DFT results

[PBE] Cu₆BrCl₅ in P31m: volume of the conventional unit cell (12 atoms) = 246.3 Å³
[r2SCAN] Zr12AgAl3 in P4/mmm: cell volume = 336.5 Å³, number of formula units Z = 1
[rev-vdW-DF2] Ti2SnMoS8 in Pmm2: cell volume (Z = 1) = 237.4 Å³
[PBEsol] BiYTl₂S₄ in P2/m: unit cell volume (Z = 1) = 205.4 Å³, volume per atom = 25.67 Å³
[PBE] 4H-Ge: conventional cell volume = 193.2 Å³, number of atoms in the cell = 8
[PET-OMat-S (machine-learned potential)] GaNi₃ in Fm3̄m: cell volume = 183.0 Å³, number of formula units Z = 4
[PBEsol] ZrHf₃N₄ in Pm3̄m: unit cell volume = 91.48 Å³, number of formula units Z = 1, volume per atom = 11.43 Å³
[r2SCAN] PdTiSi in P6̄2m: conventional cell volume = 132.8 Å³, number of formula units Z = 3
[PBEsol] D023 ZrAl3 in I4/mmm: unit cell volume (Z = 4) = 272.8 Å³
[r2SCAN] CdHgO2 in P4/mmm: unit cell volume (4 atoms) = 54.82 Å³
[r2SCAN] HfTi in Cmcm: conventional cell volume = 158.9 Å³, number of formula units Z = 4
[r2SCAN] Mo₃K₂As₄O₂₀ in C2/c: volume of the conventional unit cell = 1738 Å³, number of atoms in the cell = 116
[GFN1-xTB (tight binding)] Nb in Fddd (remark: doubtful: it relaxed to a cell whose proportions differ from the given one's by over 8%): cell volume V (8 atoms) = 157.4 Å³
[r²SCAN+rVV10] Sn₂ZrHfO₆ in Pc: cell volume V = 299.2 Å³, number of formula units Z = 2
[MACE-MPA-0 (machine-learned potential)] MnKCsH₆ in F4̄3m: unit-cell volume (36 atoms) = 638.3 Å³
[PET-OMat-S (machine-learned potential)] Pb₂Mo in P6₂22: cell volume V (Z = 3) = 202.9 Å³
[PBE] AgIrSrBa in Pmmn: unit cell volume = 248.4 Å³, number of formula units Z = 2
[r²SCAN+rVV10] HfMgAc₂S₆ in P2₁/c: cell volume V (20 atoms) = 469.4 Å³
[optB86b-vdW] AlB2-type ScB2 in P6/mmm: volume of the unit cell (3 atoms) = 29.91 Å³
[rev-vdW-DF2] MgSnO2 in P4/nmm: cell volume V (8 atoms) = 139.3 Å³
[r²SCAN+rVV10] ZnCd2O3 in Cmc21: unit cell volume = 345.7 Å³, number of formula units Z = 4
[CHGNet 0.3.0 (machine-learned potential)] MnCoFe₂ in R3m: unit cell volume (hexagonal axes) = 127.9 Å³, number of formula units Z = 3
[PBEsol] Fe3NiB4 in Imm2: unit-cell volume (Z = 2) = 124.4 Å³
[r2SCAN] SnGeS4 in I-4: unit cell volume = 318.4 Å³, number of formula units Z = 2, volume per atom = 26.53 Å³
[PBEsol] Al₄Nb₂Sc in I4/mmm: unit cell volume (14 atoms) = 245.6 Å³
[PBE] Ta2B2O7(C2O4) in Cm: cell volume V (34 atoms) = 614.0 Å³
[r²SCAN+D4] Y2CI2 in P-3m1: unit cell volume (5 atoms) = 136.6 Å³
[r²SCAN+U] Li2Cr2B4O9(OH)3 in P1: conventional cell volume = 168.1 Å³, number of formula units Z = 1
[r2SCAN] Al₅Ga₂ in P3̄m1: cell volume V = 114.6 Å³, number of atoms in the cell = 7
[PBEsol] AgNi2Al in F-43m: unit cell volume (16 atoms) = 203.2 Å³
[PET-OMAD-S (machine-learned potential)] TaTe₄ in P4/mcc: volume of the conventional unit cell (10 atoms) = 288.5 Å³
[r2SCAN] Pt₉V₂Nb in P4/mmm: cell volume V = 182.0 Å³, number of atoms in the cell = 12